Formula  Symmetry  Case  Method  Remark  Result
LaIr2P2  I4/mmm  at 6 GPa  CHGNet 0.3.0 (machine-learned potential)  doubtful: it relaxed to a cell whose proportions differ from the given one's by over 8%  frequency of the lowest Γ-point optical mode (negative values denote imaginary frequencies) 78.09 cm^-1
Mg2Rb2AsSb  P4mm  -  PBEsol  -  frequency of the lowest Γ-point optical mode (negative values denote imaginary frequencies) 64.55 cm^-1
Al3B3As4Sb2  P3m1  -  r2SCAN  -  frequency of the lowest Γ-point optical mode (negative values denote imaginary frequencies) 43.82 cm^-1
Ga4Al2As3Sb3  P3m1  -  PET-OMat-S+D3(BJ) (machine-learned potential)  -  frequency of the lowest Γ-point optical mode (negative values denote imaginary frequencies) 29.39 cm^-1; average lattice thermal conductivity at 300 K 16.44 W/(m K); lattice thermal conductivity perpendicular to the c axis at 300 K 18.76 W/(m K); phonon thermal conductivity along the c-axis at 300 K 11.80 W/(m K); average lattice thermal conductivity of the isotopically pure crystal at 300 K 16.72 W/(m K)
Sr2GaTaO6 (strontium gallium tantalum oxide)  C2/m  -  PBEsol  -  frequency of the lowest Γ-point optical mode (negative values denote imaginary frequencies) 43.96 cm^-1
SrCsCO3F  P-6m2  +0.75% biaxial strain in the (11-20) plane  r2SCAN+D3(BJ)-ATM  -  frequency of the lowest Γ-point optical mode (negative values denote imaginary frequencies) 89.30 cm^-1; orientationally averaged electronic relative permittivity ε_r,∞ 2.444; polarization-averaged long-wavelength refractive index 1.563
Ge2SSe3  Pm  -  r2SCAN+D3(BJ)  -  frequency of the lowest Γ-point optical mode (negative values denote imaginary frequencies) 89.18 cm^-1
HfW2C2 (hafnium tungsten carbide)  Immm  -  HSE06  -  frequency of the lowest Γ-point optical mode (negative values denote imaginary frequencies) 119.8 cm^-1
Hf2GaP  Cmcm  -  PBEsol  -  frequency of the lowest Γ-point optical mode (negative values denote imaginary frequencies) 54.54 cm^-1
Ga4PAs2Sb  I-4  -  GFN1-xTB (tight binding)  -  frequency of the lowest Γ-point optical mode (negative values denote imaginary frequencies) 55.28 cm^-1
N2SeS2O2  C2/c  at 1.5 GPa  HSE06+D3(BJ)  -  frequency of the lowest Γ-point optical mode (negative values denote imaginary frequencies) 38.69 cm^-1
As2S5  Fdd2  -  PET-MAD-S 1.6 (machine-learned potential)  -  frequency of the lowest Γ-point optical mode (negative values denote imaginary frequencies) 12.05 cm^-1
MoNbSe2Te2  P3m1  -  rVV10  -  frequency of the lowest Γ-point optical mode (negative values denote imaginary frequencies) 19.64 cm^-1
TaMoSi (tantalum molybdenum silicide)  P-62m  -  PET-OMAD-S (machine-learned potential)  -  frequency of the lowest Γ-point optical mode (negative values denote imaginary frequencies) 85.28 cm^-1
paraelectric Al2BaO4  -  -0.75% uniaxial strain along [1-100]  PBEsol  -  frequency of the lowest Γ-point optical mode (negative values denote imaginary frequencies) 41.96 cm^-1
intermetallic CrIn4  Im-3m  -  AM05  -  frequency of the lowest Γ-point optical mode (negative values denote imaginary frequencies) 29.05 cm^-1
intermetallic Ti3RhZn2  P4mm  -  r2SCAN  -  frequency of the lowest Γ-point optical mode (negative values denote imaginary frequencies) 125.3 cm^-1
LuBa2AsO6  Fm-3m  -  SevenNet-l3i5+D3(BJ) (machine-learned potential)  -  frequency of the lowest Γ-point optical mode (negative values denote imaginary frequencies) 124.5 cm^-1
intermetallic BaZn3Al4  P4/mmm  -  PBEsol  -  frequency of the lowest Γ-point optical mode (negative values denote imaginary frequencies) 82.50 cm^-1; phonon resistivity ρ_ph perpendicular to c at T = 300 K 9.518 μΩ-cm; phonon-limited electrical resistivity ρ_c at 300 K 34.71 μΩ-cm; total EPC strength λ 0.327; electron mean free path at 300 K 12.67 nm
Zn3Cd4S6Se  R3m  at 1 GPa  r2SCAN  -  frequency of the lowest Γ-point optical mode (negative values denote imaginary frequencies) 23.49 cm^-1
Hf3TaC  Pm-3m  -  PBEsol  -  frequency of the lowest Γ-point optical mode (negative values denote imaginary frequencies) 104.4 cm^-1
AgCsAsCl6  C2  +1% uniaxial strain along [001]  HSE03  -  frequency of the lowest Γ-point optical mode (negative values denote imaginary frequencies) 25.09 cm^-1
YIn4N5 (yttrium indium nitride)  I-4m2  -  PBEsol  -  frequency of the lowest Γ-point optical mode (negative values denote imaginary frequencies) 68.37 cm^-1
intermetallic Ta4Nb3  P6/mmm  -3.6% biaxial strain in the (0001) plane  PBEsol  -  frequency of the lowest Γ-point optical mode (negative values denote imaginary frequencies) 93.16 cm^-1